crystal & symmetry & system & theory & result & experimental value \\
\hline
Fe1 Mn2 O6 Ta1 & R-3 & - & r2SCAN & calculated Eg (direct) 1.10 eV & - \\
Bi1 O6 Pb3 Rb3 & R3 & - & HSE06 & calculated Eg (direct) 2.87 eV & - \\
C1 F1 K1 Mg1 O3 & P-6c2 & - & HSE06 & calculated Eg (direct) 7.16 eV; density ρ 2.57 g cm⁻³; E_hull (compound itself excluded from the hull) -7 meV/atom & - \\
β-tin(II) sulfide & - & - & HSE06 & calculated Eg (direct) 1.05 eV & SnS (orthorhombic, Pnma): smallest direct gap 1.3 eV \\
Bi2 Ir3 Sb1 Zr3 & Imm2 & - & HSE06 & calculated Eg (direct) 1.46 eV & - \\
Li2CeBr6 & P-31m & - & HSE06 & calculated Eg (direct) 2.64 eV & - \\
rutile titania & - & - & HSE06 & calculated Eg (direct) 3.44 eV; density ρ 4.29 g cm⁻³; E_hull (compound itself excluded from the hull) 31 meV/atom & smallest direct gap 3.2 eV (rutile), density 4.17 g/cm³ (rutile) \\
Mg1 Mn4 Se5 & I-4 & - & HSE06 & calculated Eg (direct) 3.41 eV & - \\
Al1 Se3 Y1 & Pm & - & r2SCAN+rVV10 & calculated Eg (direct) 2.06 eV & - \\
C2 Ca1 Li1 N1 & P1 & - & r2SCAN & calculated Eg (direct) 2.86 eV & - \\
Pt1 S1 Se1 & P3m1 & - & HSE06 & calculated Eg (direct) 1.23 eV & - \\
Ga1 Na1 Te2 & C2/c & - & r2SCAN & calculated Eg (direct) 1.08 eV & - \\
Ge3 Lu1 O9 Rb3 & Pnma & - & r2SCAN & calculated Eg (direct) 3.75 eV & - \\
Mg2IrH3 & Cmc21 & - & HSE06 & calculated Eg (direct) 1.74 eV & - \\
Cs2 Pt1 Te2 & Immm & - & HSE06 & calculated Eg (direct) 2.34 eV & - \\
Cs3AgTe2 & R-3c & - & r2SCAN & calculated Eg (direct) 2.26 eV & - \\
Rb2TlScF6 & Fm-3m & - & r2SCAN0 & calculated Eg (direct) 7.12 eV; density ρ 4.51 g cm⁻³; E_hull (compound itself excluded from the hull) 44 meV/atom & - \\
Ca1 O6 Pt1 Sn2 & Cmmm & - & HSE06 & calculated Eg (direct) 2.16 eV; density ρ 7.49 g cm⁻³ & - \\
Fe5 O8 & P-1 & - & r2SCAN & calculated Eg (direct) 0.24 eV & - \\
TeI2 (tellurium diiodide) & Pbca & - & HSE06 & calculated Eg (direct) 1.87 eV & - \\
Ac1 In1 Nb2 O7 & Amm2 & - & HSE06 & calculated Eg (direct) 2.64 eV & - \\
Bi1 F4 Tl1 & C2/m & - & HSE06 & calculated Eg (direct) 4.48 eV & - \\
Cu1 Li5 O3 & Cccm & - & HSE06 & calculated Eg (direct) 3.27 eV & - \\
Au1 K1 Se1 & Cmcm & - & HSE06 & calculated Eg (direct) 3.15 eV & - \\
NbCl4 (niobium tetrachloride) & C2/m & - & HSE06 & calculated Eg (direct) 2.07 eV & - \\
B2 rubidium chloride & - & - & r2SCAN0 & calculated Eg (direct) 7.64 eV; density ρ 3.33 g cm⁻³; E_hull (compound itself excluded from the hull) 23 meV/atom & RbCl (Fm-3m): band gap 8.3 eV; RbCl (cubic, Fm-3m): density 2.76 g/cm³ (298 K) \\
LiY2CuTe4 & R3m & - & HSE06 & calculated Eg (direct) 2.08 eV & - \\
KZnP & P63/mmc & - & r2SCAN & calculated Eg (direct) 1.33 eV & - \\
Li2NiSiO4 (lithium nickel silicate) & Fmm2 & - & r2SCAN+U & calculated Eg (direct) 3.31 eV & - \\
I1 Os1 Se1 & P-3m1 & ISPIN = 1 & optB86b-vdW & calculated Eg (direct) 0.47 eV & - \\
BaCN2 & Pnnm & - & HSE06 & calculated Eg (direct) 5.24 eV & - \\
Ba2Ti5O9 & Pmm2 & - & r2SCAN+U & calculated Eg (direct) 0.39 eV & - \\